DFT-r2SCAN gives Hg2NI (P63/mmc) a net moment per formula unit of 0.00 μB.